Pt4Si (I4/m); TM; unit cell volume 148.5 Å³; number of formula units Z 2; volume per atom 14.85 Å³
MgTi3N4 (Cmmm); DFT-r2SCAN; unit cell volume 152.6 Å³; number of atoms in the cell 16
HfN (P63/mmc); PET-OMAD-S (machine-learned potential); cell volume V (4 atoms) 45.37 Å³
nickel trialuminide (NiAl3) (Pmmm); DFT (LDA); unit cell volume 53.93 Å³; number of atoms in the cell 4